According to DFT-r2SCAN, Y2W3Si4 in P21/c has a σ<sub>abs</sub>/V for a small spherical nanoparticle in water at λ = 400–700 nm of 13 μm²/μm³ and a σ<sub>abs</sub>/V for a small spherical nanoparticle in water at λ = 700–1350 nm of 5.1 μm²/μm³. According to DFT-r2SCAN, ZrCu2Zn9 in P6/mmm has a σ<sub>abs</sub>/V for a small spherical nanoparticle in water at λ = 400–700 nm of 8.9 μm²/μm³ and a σ<sub>abs</sub>/V for a small spherical nanoparticle in water at λ = 700–1350 nm of 3.9 μm²/μm³. At the DFT-r2SCAN level, Ag3Zn2Ga4 in P3m1 shows a σ<sub>abs</sub>/V for a small spherical nanoparticle in water at λ = 400–700 nm of 6.5 μm²/μm³ and a σ<sub>abs</sub>/V for a small spherical nanoparticle in water at λ = 700–1350 nm of 1.7 μm²/μm³. According to DFT-r2SCAN, PuRh2Si2 in I4/mmm has a σ<sub>abs</sub>/V for a small spherical nanoparticle in water at λ = 400–700 nm of 17 μm²/μm³ and a σ<sub>abs</sub>/V for a small spherical nanoparticle in water at λ = 700–1350 nm of 4.0 μm²/μm³. According to DFT-r2SCAN, Mn<sub>2</sub>PdPt in I4/mmm, no. 139 has a σ<sub>abs</sub>/V for a small spherical nanoparticle in water at λ = 400–700 nm of 9.7 μm²/μm³ and a σ<sub>abs</sub>/V for a small spherical nanoparticle in water at λ = 700–1350 nm of 1.7 μm²/μm³. At the DFT-r2SCAN level, PdAu<sub>2</sub>Sn<sub>2</sub> in C2/c, no. 15 shows a σ<sub>abs</sub>/V for a small spherical nanoparticle in water at λ = 400–700 nm of 14 μm²/μm³ and a σ<sub>abs</sub>/V for a small spherical nanoparticle in water at λ = 700–1350 nm of 3.0 μm²/μm³. According to DFT-r2SCAN, RhIrIn<sub>2</sub> in Fm-3m, no. 225 has a σ<sub>abs</sub>/V for a small spherical nanoparticle in water at λ = 400–700 nm of 17 μm²/μm³ and a σ<sub>abs</sub>/V for a small spherical nanoparticle in water at λ = 700–1350 nm of 7.2 μm²/μm³. At the DFT-r2SCAN level, LaIn<sub>5</sub>Al in P4/mmm, no. 123 shows a σ<sub>abs</sub>/V for a small spherical nanoparticle in water at λ = 400–700 nm of 15 μm²/μm³ and a σ<sub>abs</sub>/V for a small spherical nanoparticle in water at λ = 700–1350 nm of 2.7 μm²/μm³. According to DFT-r2SCAN, YScB<sub>4</sub> in P6/mmm, no. 191 has a σ<sub>abs</sub>/V for a small spherical nanoparticle in water at λ = 400–700 nm of 15 μm²/μm³ and a σ<sub>abs</sub>/V for a small spherical nanoparticle in water at λ = 700–1350 nm of 14 μm²/μm³. At the DFT-r2SCAN level, ZrTaSn in P4/nmm, no. 129 shows a σ<sub>abs</sub>/V for a small spherical nanoparticle in water at λ = 400–700 nm of 13 μm²/μm³ and a σ<sub>abs</sub>/V for a small spherical nanoparticle in water at λ = 700–1350 nm of 5.6 μm²/μm³. At the DFT-r2SCAN level, TiTaInC in P-6m2, no. 187 shows a σ<sub>abs</sub>/V for a small spherical nanoparticle in water at λ = 400–700 nm of 12 μm²/μm³ and a σ<sub>abs</sub>/V for a small spherical nanoparticle in water at λ = 700–1350 nm of 5.1 μm²/μm³. At the DFT-r2SCAN level, La<sub>2</sub>PtAgGe<sub>4</sub> in Amm2, no. 38 shows a σ<sub>abs</sub>/V for a small spherical nanoparticle in water at λ = 400–700 nm of 16 μm²/μm³ and a σ<sub>abs</sub>/V for a small spherical nanoparticle in water at λ = 700–1350 nm of 5.2 μm²/μm³. According to DFT-r2SCAN, Sc<sub>6</sub>As<sub>2</sub>PTe<sub>3</sub> in C2/m, no. 12 has a σ<sub>abs</sub>/V for a small spherical nanoparticle in water at λ = 400–700 nm of 12 μm²/μm³ and a σ<sub>abs</sub>/V for a small spherical nanoparticle in water at λ = 700–1350 nm of 9.7 μm²/μm³. At the DFT-r2SCAN level, Ti<sub>4</sub>AsPN<sub>2</sub> in P-6m2, no. 187 shows a σ<sub>abs</sub>/V for a small spherical nanoparticle in water at λ = 400–700 nm of 13 μm²/μm³ and a σ<sub>abs</sub>/V for a small spherical nanoparticle in water at λ = 700–1350 nm of 4.6 μm²/μm³. At the DFT-r2SCAN level, Mg<sub>2</sub>Pd<sub>2</sub>Au<sub>3</sub> in C2/m, no. 12 shows a σ<sub>abs</sub>/V for a small spherical nanoparticle in water at λ = 400–700 nm of 25 μm²/μm³ and a σ<sub>abs</sub>/V for a small spherical nanoparticle in water at λ = 700–1350 nm of 4.8 μm²/μm³. According to DFT-r2SCAN, La<sub>2</sub>Pd<sub>5</sub>Ga<sub>3</sub> in Ibam, no. 72 has a σ<sub>abs</sub>/V for a small spherical nanoparticle in water at λ = 400–700 nm of 20 μm²/μm³ and a σ<sub>abs</sub>/V for a small spherical nanoparticle in water at λ = 700–1350 nm of 5.5 μm²/μm³. According to DFT-r2SCAN, BaYAu in P4/nmm, no. 129 has a σ<sub>abs</sub>/V for a small spherical nanoparticle in water at λ = 400–700 nm of 26 μm²/μm³ and a σ<sub>abs</sub>/V for a small spherical nanoparticle in water at λ = 700–1350 nm of 6.4 μm²/μm³. According to DFT-r2SCAN, Zn<sub>2</sub>InGa<sub>2</sub> in I4/mmm, no. 139 has a σ<sub>abs</sub>/V for a small spherical nanoparticle in water at λ = 400–700 nm of 4.5 μm²/μm³ and a σ<sub>abs</sub>/V for a small spherical nanoparticle in water at λ = 700–1350 nm of 1.6 μm²/μm³. According to DFT-r2SCAN, Ca<sub>2</sub>CuZn<sub>3</sub>Al<sub>4</sub> in P-4m2, no. 115 has a σ<sub>abs</sub>/V for a small spherical nanoparticle in water at λ = 400–700 nm of 17 μm²/μm³ and a σ<sub>abs</sub>/V for a small spherical nanoparticle in water at λ = 700–1350 nm of 6.2 μm²/μm³. According to r2SCAN+rVV10, SrIn<sub>2</sub>Bi<sub>2</sub> in Cmcm, no. 63 has a σ<sub>abs</sub>/V for a small spherical nanoparticle in water at λ = 400–700 nm of 13 μm²/μm³ and a σ<sub>abs</sub>/V for a small spherical nanoparticle in water at λ = 700–1350 nm of 4.0 μm²/μm³. According to DFT-r2SCAN, CaPd<sub>6</sub>Bi<sub>4</sub> in P-6m2, no. 187 has a σ<sub>abs</sub>/V for a small spherical nanoparticle in water at λ = 400–700 nm of 22 μm²/μm³ and a σ<sub>abs</sub>/V for a small spherical nanoparticle in water at λ = 700–1350 nm of 5.7 μm²/μm³. According to DFT-r2SCAN, Y3CBi in P4/mbm has a σ<sub>abs</sub>/V for a small spherical nanoparticle in water at λ = 400–700 nm of 18 μm²/μm³ and a σ<sub>abs</sub>/V for a small spherical nanoparticle in water at λ = 700–1350 nm of 9.0 μm²/μm³. At the DFT-r2SCAN level, Ti5FeZn4 in P4/mmm shows a σ<sub>abs</sub>/V for a small spherical nanoparticle in water at λ = 400–700 nm of 14 μm²/μm³ and a σ<sub>abs</sub>/V for a small spherical nanoparticle in water at λ = 700–1350 nm of 4.6 μm²/μm³. At the DFT-r2SCAN level, Y<sub>2</sub>MnZnC in P4/mmm, no. 123 shows a σ<sub>abs</sub>/V for a small spherical nanoparticle in water at λ = 400–700 nm of 18 μm²/μm³ and a σ<sub>abs</sub>/V for a small spherical nanoparticle in water at λ = 700–1350 nm of 6.8 μm²/μm³.